* LiVRhGa (space group F4̄3m, #216): r²SCAN+rVV10 unit cell volume 206.1 Å³, number of atoms in the cell 16
* Sr₃Lu₈O₁₅ (space group Cm, #8): HSE volume of the unit cell 724.9 Å³, number of formula units Z 2, volume per atom 13.94 Å³
* WTi₃Si₄ (space group Pm, #6): GGA-PBEsol cell volume (Z = 1) 114.1 Å³, volume per atom 14.26 Å³
* Ba2PrSbO6 (space group R-3): PET-OMat-S+D3(BJ) (machine-learned potential) unit cell volume (hexagonal axes, Z = 3) 484.0 Å³
* Nb3Br8 (space group R-3m): SevenNet-l3i5+D3(BJ) (machine-learned potential) conventional cell volume (hexagonal axes, 66 atoms) 1688 Å³
* Hg₈Cd₇TaTe₈S₈ (space group P1, #1): r²SCAN+rVV10 unit cell volume 955.5 Å³, number of formula units Z 1
* zinc-blende ZnS (space group F-43m): rSCAN unit-cell volume (8 atoms) 155.4 Å³
* Pd2PtCd2S8 (space group C2/m): r²SCAN conventional cell volume 533.4 Å³, number of formula units Z 2, volume per atom 20.52 Å³
* LiPaO₃ (space group R3̄c, #167): r²SCAN unit cell volume (hexagonal axes) 396.6 Å³, number of atoms in the cell 30
* NaLi₂Rh₃Te₆ (space group R3̄, #148): r²SCAN unit cell volume (hexagonal axes, Z = 3) 842.2 Å³, volume per atom 23.39 Å³
* BaRhF5 (space group P212121): r²SCAN volume of the unit cell 396.8 Å³, number of atoms in the cell 28, volume per atom 14.17 Å³
* Li₂RhSb (space group F4̄3m, #216): SevenNet-0 (machine-learned potential) conventional cell volume (16 atoms) 247.7 Å³